| formula | symmetry | system | theory | remark | result |
|---|---|---|---|---|---|
| SrPb2SnO | No. 123 | - | GGA-PBEsol | - | elastic modulus C44 28.29 GPa; Voigt-Reuss-Hill Poisson ratio ν_VRH 0.272; polycrystalline longitudinal sound velocity 3.404 km s⁻¹; transverse acoustic velocity v_T in polycrystalline form 1.907 km s⁻¹; θ_D^el 216.2 K |
| melilite-type Ba2ZnGe2O7 | - | F substitutional on O (FO), 8f site at (0.08, 0.18, 0.81), most favorable growth conditions for the defect | r2SCAN with HSE06 band edges | - | E_form at the VBM (q = +1) -2.02 eV; E_form at the VBM (q = 0) 1.76 eV; E_form at the VBM (q = -1) 4.86 eV |
| TaPt8 | I4/mmm | (110) surface, 17.7 Å film | r2SCAN+SOC | doubtful: it includes the strain energy of another functional's geometry | surface energy σ 1.9 J m-2 |
| KZnP | P-6m2 | (11-20) surface, 8.1 Å film | HSE | - | mean nearest-neighbor separation 2.550 Å; film thickness (nucleus to nucleus) 7.127 Å; minimum nearest-neighbour distance 2.194 Å |
| Pd4Sn | No. 43 | - | r²SCAN | - | absorption cross section per unit volume of a small sphere in water from 400 to 700 nm 20 μm²/μm³; absorption cross section per unit volume of a small sphere in water from 700 to 1350 nm 5.3 μm²/μm³ |
| crystalline Os3Zn/a-ZrO2, interfacial oxygen 4.5 nm⁻² | - | - | r²SCAN | a learned potential made the glass | work function Φ of the detached electrode 5.656 eV; unrelaxed interfacial separation energy per unit area 1.449 J m-2 |
| monolayer MoTe2 stacked on monolayer WSi2N4 | - | - | r2SCAN+rVV10 with HSE06 band edges | - | conduction band offset of MoTe2 with respect to WSi2N4 -0.697 eV |
| LiBa4CuO4(CO3)2 | I-42m | - | HSE | - | clamped-ion dielectric permittivity ε(∞) 3.44; index of refraction 1.86; birefringence magnitude 0.077; normal-incidence reflectance below the band gap 0.090; electronic polarizability volume 27.1 Å³ per formula unit |
| ScPd5S(100) surface | No. 123 | top layer ScPd2, then Pd3S | r²SCAN | - | vacuum work function 4.1 eV |
| Zr2MnOs3 | No. 166 | - | r²SCAN | - | interband contribution to ε_2 at 3 eV 19; interband contribution to ε_2 at 5 eV 12 |
| Cu6Zn2Ga | No. 12 | - | r²SCAN | - | zz component of the Zn electric-field-gradient tensor in its principal axis system 0.35 ×10²¹ V/m²; (V_xx − V_yy)/V_zz at the Zn site 0.63; modulus of the zinc nuclear quadrupole coupling e²Qq/h 1.02 MHz; highest Zn NQR frequency 0.288 MHz; zz component of the Ga electric-field-gradient tensor in its principal axis system -1.61 ×10²¹ V/m²; (V_xx − V_yy)/V_zz at the Ga site 0.43 |
| Na3RhF7 | Cm | - | HSE | - | largest absolute integrated magnetization in any Rh atomic sphere 0.61 μB |
| InGa2AlO6 | No. 15 | at T = 600 K | r²SCAN | - | κ_L along a 4.8 W m⁻¹ K⁻¹; lattice thermal conductivity along [010] 5.7 W m⁻¹ K⁻¹; lattice thermal conductivity along the c axis 7.6 W m⁻¹ K⁻¹ |
| SrIrSb | No. 62 | - | r²SCAN | - | mean atomic volume 23 Å³ per atom |
| MgInAlS4 | No. 82 | - | r²SCAN | - | ε(0) 7 |
| BaAu5 | P6/mmm | - | GGA-PBEsol | - | ΔE_f -0.4 eV per atom |